Simulation summary

AgBa<sub>2</sub> (space group I4/mcm), at the lattice parameters of Ca<sub>2</sub>Ag by vdW-DF3-opt1 (remark: without LO-TO splitting) => highest zone-center phonon 141 cm-1
InZrHf<sub>2</sub>N (space group P4/mmm) by r2SCAN => resistivity times mean free path along worst axis 38.1 ×10⁻¹⁶ Ω m²